SiC (silicon carbide) in P-6m2 by non-SCC DFTB (tight binding) => volume of the unit cell (Z = 1) 23.25 Å³, volume per atom 11.63 Å³
SbGaSeTe2 in R3m by DFT-LDA => unit cell volume (hexagonal axes, Z = 3) 401.1 Å³, volume per atom 26.74 Å³
Ni3NbSe5 in P21/m by r2SCAN+rVV10 => cell volume 333.0 Å³, number of atoms in the cell 18
WZrS2Te2 in P3m1 by DFT-LDA => unit cell volume (Z = 1) 134.0 Å³
RbGaS2 in C2/c by r2SCAN meta-GGA => cell volume V 461.6 Å³, number of atoms in the cell 16
BaP3 in P21/c by DFT (PBEsol) => cell volume V (16 atoms) 386.7 Å³, volume per atom 24.17 Å³
HfNH in F-43m by HSE06 hybrid DFT => unit cell volume 121.8 Å³, number of atoms in the cell 12
WVZr in Imma by r2SCAN meta-GGA => volume of the conventional unit cell (12 atoms) 209.6 Å³
PdCsI3 in C2/m by DFT-LDA => cell volume V (20 atoms) 782.4 Å³
CuVGe2O6 in C2/c by PBE+U => unit cell volume 478.8 Å³, number of atoms in the cell 40
Y3Au4Ga4 in Immm by r2SCAN meta-GGA => cell volume 446.8 Å³, number of formula units Z 2, volume per atom 20.31 Å³
Zr2Ta3CN4 in P3m1 by WC => cell volume V (Z = 1) 113.9 Å³